Computed values

r2SCAN+rVV10 gives Tl₃FrCl₈ in P3̄m1, No. 164 an electron effective mass in the ab plane of 0.41 m_0 and an electron effective mass along c of 1.4 m_0.

DFT (r2SCAN) predicts that ZnCu₂SiTe₃S in Cm, No. 8 has a me* at 8° from a of 0.19 m_0, an electron effective mass along b of 0.32 m_0 and an electron mass 8° off the ab-plane normal of 0.35 m_0.

r2SCAN+rVV10 gives nitrogen tetroxide in P2₁/c, No. 14 an electron effective mass along b of 2.5 m_0, a me* at 13° from a of 8.9 m_0 and an electron mass 13° off the ab-plane normal of 15 m_0.

DFT (r2SCAN) gives BaBe₂B₂O₆ in C2/c, No. 15 a me* at 6° from a of 0.53 m_0, an electron effective mass along b of 0.81 m_0 and an electron mass 6° off the ab-plane normal of 0.90 m_0.

r2SCAN+U gives Mo₂CeSbO₉ in C2/c, No. 15 an electron mass 7° off the ab-plane normal of 3.3 m_0, a me* at 7° from a of 3.5 m_0 and an electron effective mass along b of 7.0 m_0.

r2SCAN+rVV10 predicts that C₁₄H₁₄CoO₇ in C2/c, No. 15 has an electron effective mass along b of 24 m_0 and an electron mass 2° off the c-axis of 28 m_0.

r2SCAN+rVV10 gives C8H12Cl2N4Zn in P-1 an electron effective mass at 6° from [11̄0] of 1.6 m_0 and an electron effective mass at 21° from [110] of 3.9 m_0.

r2SCAN+U predicts that MgScMoO4 in Imma has an electron effective mass along c of 1.8 m_0, an electron effective mass me* along the a direction of 2.1 m_0 and an electron effective mass along b of 5.8 m_0.

DFT (r2SCAN) gives LaScGe2O7 in C2 an electron mass 16° off the c-axis of 0.45 m_0, an electron effective mass along b of 0.56 m_0 and a conduction-band effective mass 16° off the bc-plane normal of 0.57 m_0.

r2SCAN+rVV10 predicts that CsRb(SeH)2 in I4/m has an electron effective mass in the ab plane of 0.36 m_0 and an electron effective mass along c of 0.63 m_0.

DFT (r2SCAN) predicts that Sr2ScHO3 in P4/nmm has an electron effective mass in the ab plane of 1.9 m_0.

DFT (r2SCAN) predicts that Ti₂PuBa₃O₉ in P3̄m1, No. 164 has an electron effective mass in the ab plane of 15 m_0 and an electron effective mass along c of 9.8 m_0.

r2SCAN+U+rVV10 gives FeSn₂B₂O₆ in C2/m, No. 12 an electron effective mass along b of 0.24 m_0, a conduction-band effective mass 26° off the bc-plane normal of 0.65 m_0 and an electron mass 26° off the c-axis of 1.3 m_0.

r2SCAN+rVV10 gives C₆H₂₀N₂S₆ in P2/c, No. 13 a conduction-band effective mass 16° off the bc-plane normal of 1.2 m_0, an electron effective mass along b of 4.6 m_0 and an electron mass 16° off the c-axis of 5.6 m_0.

DFT (r2SCAN) predicts that PtGe₃P₂ in P1, No. 1 has an electron effective mass at 11° from [11̄1̄] of 0.12 m_0, an electron effective mass at 12° from [11̄1] of 0.24 m_0 and an electron effective mass at 12° from [110] of 1.3 m_0.

r2SCAN+U predicts that BaMnSnF6 in P3 has an electron effective mass in the ab plane of 0.81 m_0 and an electron effective mass along c of 1.1 m_0.

r2SCAN+rVV10 predicts that MoO2(NO3)2 in P21/c has an electron mass 6° off the c-axis of 5.4 m_0, an electron effective mass along b of 14 m_0 and a conduction-band effective mass 6° off the bc-plane normal of 15 m_0.

r2SCAN+rVV10 gives C₃₀H₃₂N₂ in P1̄, No. 2 a conduction-band effective mass 2° off the bc-plane normal of 2.1 m_0, an electron mass 6° off the c-axis of 5.4 m_0 and an electron effective mass m* along a direction tilted 6° from the reciprocal axis b* of 13 m_0.

DFT (r2SCAN) gives Ca₆N₃H₂I in P3̄m1, No. 164 an electron effective mass in the ab plane of 0.87 m_0 and an electron effective mass along c of 2.0 m_0.

r2SCAN+rVV10 gives BiCaBaBr in R3̄m, No. 166 an electron effective mass in the ab plane of 0.67 m_0 and an electron effective mass along c of 0.97 m_0.

DFT (r2SCAN) predicts that Cu2HfSeS2 in C2/m has an electron effective mass along b of 0.43 m_0, a conduction-band effective mass 18° off the bc-plane normal of 1.1 m_0 and an electron mass 18° off the c-axis of 2.7 m_0.

DFT (r2SCAN) predicts that Hf₂SrF₁₀ in C2/c, No. 15 has a me* at 8° from a of 1.8 m_0 and an electron mass 8° off the ab-plane normal of 4.0 m_0.

r2SCAN+rVV10 predicts that C₂₀H₂₄Cl₄N₂O₄Pd in P1̄, No. 2 has an electron mass 2° off the ab-plane normal of 7.0 m_0 and a me* at 14° from a of 38 m_0.

r2SCAN+U gives AcFe2PaO8 in I-4m2 an electron effective mass in the ab plane of 1.5 m_0.

DFT (r2SCAN) gives aluminium selenide in Pnma, No. 62 an electron effective mass me* along the a direction of 0.48 m_0, an electron effective mass along b of 0.77 m_0 and an electron effective mass along c of 1.6 m_0.

DFT (r2SCAN) predicts that CaCoN in P4/mmm has an electron effective mass in the ab plane of 0.33 m_0 and an electron effective mass along c of 1.5 m_0.

r2SCAN+rVV10 predicts that cadmium selenide in I4/m, No. 87 has an electron effective mass in the ab plane of 0.17 m_0 and an electron effective mass along c of 0.16 m_0. When CdSe (wurtzite, P63mc) is measured, the electron mass is 0.13 m_e (in the basal plane, exciton Zeeman spectra) and the electron mass is 0.13 m_e (along c).

r2SCAN+rVV10 gives TiCsSe₂ in C2/c, No. 15 an electron effective mass along c of 0.62 m_0.

DFT (r2SCAN) predicts that KRb₃Sb₂O₅ in Cm, No. 8 has an electron effective mass at 12° from [101] of 0.86 m_0, an electron effective mass along b of 2.1 m_0 and an electron mass 21° off the c-axis of 4.1 m_0.

DFT (r2SCAN) gives Ag₂Se₂O₇ in P1̄, No. 2 an electron mass 19° off the c-axis of 0.42 m_0, an electron effective mass at 19° from [11̄1] of 0.43 m_0 and an electron effective mass at 23° from [111̄] of 0.45 m_0.

r2SCAN+rVV10 predicts that NbKCs₂Po₄ in I4̄2m, No. 121 has an electron effective mass in the ab plane of 0.78 m_0 and an electron effective mass along c of 1.2 m_0.

DFT (r2SCAN) gives PuLa₂N₄ in Pbam, No. 55 an electron effective mass along c of 0.86 m_0 and an electron effective mass along b of 12 m_0.